When amorphous Ga8As24Se68 is calculated with r2SCAN with HSE06's shift (remark: a learned potential made the glass; this method failed a lab check: Tauc gap, between like materials), the calculated Tauc gap energy E_T is 1.559 eV.
We ran r2SCAN on the H interstitial in rock salt lanthanum monotelluride [Fm-3m] and found that its single-atom hydrogen binding energy in the host is 0.37 eV, its effective volume of one added hydrogen atom is 2.8 Å3 and its change in total magnetization of the cell upon insertion of one H atom is 0.00 μB.
When Y3ZrRh4 [P4/mmm] ((001) in-plane biaxial strain of +2%) is calculated with r2SCAN (remark: doubtful), the total energy per atom referenced to zero strain is 10.01 meV/atom.
We ran r2SCAN on Pt8InAl2 [C2/m] and found that its partial DOS of Pt 5d states at E_F per eV and Pt atom is 0.60, its partial DOS of In 5s states at E_F per eV and In atom is 0.061, its partial DOS of In 5p states at E_F per eV and In atom is 0.23 and its partial DOS of Al 3p states at E_F per eV and Al atom is 0.21.
We ran r2SCAN on Y4Co2Ga5 [P2/m] and found that its enthalpy of formation is -0.4 eV per atom.
We ran r2SCAN on Hf4Zn3Ga [Pmmm] and found that its color coordinate L* is 77, its colour parameter a* is 1, its b* (CIELAB color) is 1 and its CIELAB chroma C* is 1.
We ran HSE06 on wolframite-type scandium orthotantalate [P2/c] and found that its calculated electronic band gap is 5.9 eV.
When a Ga antisite on the Se site in chalcopyrite silver gallium diselenide is calculated with r2SCAN with HSE06 band edges (remark: further charges may be stable), the 0–0 transition energy for hole capture starting from charge state 0 is 0.81 eV, the relaxation energy for hole capture in charge state 0 is 0.19 eV, the average phonon energy ⟨ħω⟩ for hole trapping at a defect of charge 0 is 17 meV, the lower-bound estimate of the Huang–Rhys parameter S for hole trapping in charge state 0 is 11.3, the classical nonradiative hole-trapping barrier (defect charge 0 before capture) is 0.49 eV and the PL band maximum ħω_max for radiative capture of a VBM hole in charge state 0 is 0.62 eV.
We ran r2SCAN on Ag2MnS3 [Cc] and found that its Mn–S nearest-neighbor distance is 2.20 Å and its Ag–S nearest-neighbor distance is 2.48 Å.
We ran r2SCAN on Pa2BeSi3 [Pmm2] and found that its Be–Si nearest-neighbor distance is 2.16 Å, its shortest Si–Si distance is 2.32 Å, its Pa–Si nearest-neighbor distance is 2.96 Å and its Pa–Be nearest-neighbor distance is 3.01 Å.
We ran r2SCAN on Gd2VO4(AsO4) [I-4m2] and found that its hull distance is 0.0 meV/atom, its cohesive energy per atom is 6.10 eV per atom and its mass per unit volume is 5.76 g/cm^3.
When In incorporated on the Cd sublattice in chalcopyrite cadmium silicon diphosphide is calculated with r2SCAN with HSE06 band edges, the (0/+1) defect level above the top of the valence band is 1.98 eV and the (0/+1) defect level below the bottom of the conduction band is 0.03 eV.
We ran r2SCAN on LaPd3Ga2 [P6/mmm] and found that its average volume per atom is 18 A^3/atom.
We ran HSE06+TS (on r2SCAN+U+rVV10's structures, with its gain from restacking) on Co3Si4O10Cl2 [C2/m] (scheme: MBD-FI, parts: layers) and found that its interlayer binding energy at the HSE06+TS level is 23.4 meV/Å².
We ran PBEsol on BeZnGe2Sb4 [I-4] and found that its lowest zone-center optical phonon frequency (negative if imaginary) is 56.37 cm⁻¹.
When a N antisite on the Al site in Al2(CN2)3 [R-3c] is calculated with r2SCAN with HSE06 band edges, the zero-phonon line energy E_ZPL for capture of an electron by the defect with charge 0 is 2.15 eV, the relaxation energy for electron capture in charge state 0 is 2.17 eV, the average phonon energy for electron capture in charge state 0 is 59 meV and the classical barrier for nonradiative electron capture in the 0 charge state is 0.00 eV.
We ran PBEsol + SOC on La2Rh2Au [Cmmm] and found that its electron-phonon resistivity at 300 K is 63 μΩ-cm.
When RuCoNi2Si8 [R-3m] is calculated with MACE-MPA-0 (machine-learned potential), the arithmetic mean of the Voigt and Reuss shear moduli is 39.11 GPa, the Young's modulus E in the Hill approximation is 108.9 GPa, the second-order elastic constant C11 is 214.3 GPa, the second-order elastic constant C12 is 135.9 GPa, the second-order elastic constant C13 is 140.1 GPa and the second-order elastic constant C33 is 259.9 GPa.
When a (11-20)-oriented InAlSb2 surface [R3m] (4.5 Å thick film) is calculated with PET-OMat-S+D3(BJ) (machine-learned potential), the γ_surf is 0.5 J m-2.
When BaCdAs2O7 [P-1] (at 300 kelvin) is calculated with r2SCAN, the a-axis lattice thermal conductivity of a single 100 nm grain is 1.3 W/m·K, the single-grain lattice thermal conductivity κ_l (b axis, 100 nm grain) is 0.90 W/m·K and the κ_L ∥ c (within one 100 nm grain) is 0.92 W/m·K.
When Co incorporated on the Ga sublattice in Ba2InGaO5 [Imma] (in the growth environment that most promotes this defect) is calculated with r2SCAN with HSE06 band edges, the energy of formation for net charge +1 with the electron chemical potential at the VBM is -0.72 eV and the energy of formation for net charge -1 with the electron chemical potential at the VBM is 2.24 eV.
When Zn2GaPN4 [I-42m] is calculated with HSE06, the HSE06 conduction-band complexity factor is 1, the HSE06 electron effective mass along the lightest direction is 0.29 m_e, the m_e* (HSE06, heaviest direction) is 0.38 m_e, the minimum same-k energy spacing from the lowest conduction band to the next near the conduction band minimum in HSE06 is 1.26 eV, the assured n-type complexity factor calculated with the HSE06 hybrid functional is 1 and the assured HSE06 electron DOS effective mass is 0.31 m_e.
We ran optB88-vdW on Sn incorporated on the Al sublattice (5-fold site) in Ba2In5Al3 [C222] (on 1 of 9 sublattice sites) (remark: doubtful: it includes the strain energy of another functional's geometry) and found that its substitutional energy is 0.2 eV.
We ran r2SCAN on Ti2TcFe [Fm-3m] and found that its G is 79 GPa and its modulus of elasticity is 206 GPa.